First-principles data

## gamma-Ca2SiO4 [Pnma]
HSE06 results
net magnetic moment μ: 0.00 μB/atom

## monoclinic BaMn(PO4)F2 [P2_1/c]
r2SCAN+U results
net magnetic moment μ: 0.00 μB/atom

## tetragonal K3ZrSeBrF4 [I4mm]
r2SCAN results
net magnetic moment μ: 0.00 μB/atom

## tetragonal AmOCl [P4/nmm]
r2SCAN results
net magnetic moment μ: 2.00 μB/atom

## hexagonal Rh3GaPb2 [P6/mmm]
r2SCAN results
net magnetic moment μ: 0.00 μB/atom

## CoTiN [P4/nmm]
r2SCAN results
remark: the magnetic order is undecided
net magnetic moment μ: 0.58 μB/atom

## monoclinic CsTl2CeBr6 [P2_1/c]
r2SCAN+U results
net magnetic moment μ: 0.10 μB/atom

## tetragonal Ag2ZnSbS4 [I-4]
r2SCAN results
net magnetic moment μ: 0.10 μB/atom

## tetragonal NiCrAsO6 [P4_2nm]
r2SCAN+U results
net magnetic moment μ: 0.33 μB/atom

## rhombohedral CoNiO3 [R-3]
HSE06 results
net magnetic moment μ: 0.20 μB/atom

## orthorhombic MgRuO4 [Pnc2]
r2SCAN results
net magnetic moment μ: 0.00 μB/atom

## thiospinel MgCr2S4
r2SCAN results
net magnetic moment μ: 0.86 μB/atom

## tetragonal MnPd7Bi2As2 [I4/mmm]
r2SCAN results
net magnetic moment μ: 0.36 μB/atom

## hexagonal Pu5Pb4 [P6_3/mcm]
r2SCAN results
net magnetic moment μ: 3.25 μB/atom

## YNi3Co4O12 [Im-3]
r2SCAN+U results
net magnetic moment μ: 0.05 μB/atom

## cubic MnPa6Br15 [Im-3m]
r2SCAN+U+rVV10 results
net magnetic moment μ: 0.27 μB/atom

## L21 Ni2NbSn
r2SCAN results
net magnetic moment μ: 0.00 μB/atom

## orthorhombic CoZn [Pmmn]
HSE06 results
remark: doubtful: it relaxed to a cell whose proportions differ from the given one's by over 8%
net magnetic moment μ: 0.85 μB/atom

## monoclinic MgHf3N4 [C2/m]
r2SCAN results
net magnetic moment μ: 0.00 μB/atom

## KEuBeF6 [P21/m]
r2SCAN results
net magnetic moment μ: 0.00 μB/atom

## monoclinic Ca5Ti2N6 [C2/c]
HSE06 results
net magnetic moment μ: 0.00 μB/atom

## tetragonal WNi6Cu [P4/mmm]
r2SCAN results
net magnetic moment μ: 0.05 μB/atom

## Ir2ZnGe [Fm-3m]
PBEsol results
net magnetic moment μ: 0.00 μB/atom

## monoclinic TlAgHgCl5 [C2/c]
r2SCAN+rVV10 results
net magnetic moment μ: 0.00 μB/atom